Simulation summary

Task: estimate the DFT-r2SCAN result for NiBi2 in contact with InAlAs2(001).
Answer: interface energy 0.57 J m⁻²

Q: What does DFT-r2SCAN give for Sr5Ge3 in contact with Si(100)?
A: The interface energy is 0.09 J m⁻².

Task: estimate the DFT-r2SCAN result for NbNi3 in contact with AlSb(110).
Answer: interface energy 0.51 J m⁻²

Q: What does DFT-r2SCAN give for Mg2Cu in contact with Si(111)?
A: The interface energy is 0.65 J m⁻².

Q: What does DFT-r2SCAN give for LaIr5 in contact with Ge(111)?
A: The interface energy is -0.82 J m⁻².

Q: What does DFT-r2SCAN give for HfNi2Si2 in contact with ZnO(000-1)?
A: The interface energy is -2.63 J m⁻².

Task: estimate the DFT-r2SCAN result for YGa on CdS(0001).
Answer: interface energy -1.17 J m⁻²

Task: estimate the DFT-r2SCAN result for Nb in contact with AlGaAs2(110).
Answer: interface energy 0.39 J m⁻²

Q: What does DFT-r2SCAN give for CaGe on InGaP2(001)?
A: The interface energy is -0.39 J m⁻².

Task: estimate the DFT-r2SCAN result for Lu in contact with AlGaSb2(110).
Answer: interface energy -1.50 J m⁻²

Q: What does DFT-r2SCAN give for ScSi in contact with Si(111), with Y segregated at the interface?
A: The interface energy is 0.31 J m⁻².

Q: What does DFT-r2SCAN give for CoSi2 in contact with InAs(110)?
A: The interface energy is 1.41 J m⁻².

Task: estimate the DFT-r2SCAN result for Ca5Si3 in contact with Si(100), with Al segregated at the interface.
Answer: interface energy 0.40 J m⁻²

Task: estimate the DFT-r2SCAN result for HfRu on Ge(111).
Answer: interface energy 1.21 J m⁻²

Task: estimate the DFT-r2SCAN result for TiN in contact with GaN(10-10).
Answer: interface energy 1.83 J m⁻²

Q: What does DFT-r2SCAN give for ErS in contact with InGaP2(001)?
A: The interface energy is 0.35 J m⁻².

Task: estimate the DFT-r2SCAN result for MgB2 in contact with diamond(100).
Answer: interface energy 3.73 J m⁻²

Task: estimate the DFT-r2SCAN result for TaC on diamond(001).
Answer: interface energy 5.15 J m⁻²

Q: What does DFT-r2SCAN give for NbPd3 in contact with diamond(110)?
A: The interface energy is 4.22 J m⁻².

Q: What does DFT-r2SCAN give for VPt2 in contact with 4H-SiC(0001)?
A: The interface energy is 1.11 J m⁻².

Q: What does DFT-r2SCAN give for Ru on 3C-SiC(001)?
A: The interface energy is 2.06 J m⁻².

Task: estimate the DFT-r2SCAN result for RhSb on β-Ga2O3(100).
Answer: interface energy 1.41 J m⁻²

Q: What does DFT-r2SCAN give for PdSn in contact with Ge(110)?
A: The interface energy is 0.68 J m⁻².

Task: estimate the DFT-r2SCAN result for CoSi2 in contact with Si(111), with B segregated at the interface.
Answer: interface energy 0.92 J m⁻²

Task: estimate the DFT-r2SCAN result for AuGa in contact with 4H-SiC(0001).
Answer: interface energy 1.56 J m⁻²

Task: estimate the DFT-r2SCAN result for WSi2 in contact with H-terminated diamond(110).
Answer: interface energy 1.40 J m⁻²

Task: estimate the DFT-r2SCAN result for NbGe2 in contact with Si(100).
Answer: interface energy 1.09 J m⁻²

Q: What does DFT-r2SCAN give for YSe in contact with 3C-SiC(100)?
A: The interface energy is 1.64 J m⁻².

Task: estimate the DFT-r2SCAN result for V3Pt on BAs(110).
Answer: interface energy 1.09 J m⁻²

Q: What does DFT-r2SCAN give for Ti3SiC2 on InAs(001)?
A: The interface energy is -0.768 J m⁻².

Task: estimate the DFT-r2SCAN result for Pt5Ga3 in contact with O-terminated diamond(110).
Answer: interface energy 1.47 J m⁻²

Q: What does DFT-r2SCAN give for Na in contact with Si(110)?
A: The interface energy is 0.450 J m⁻².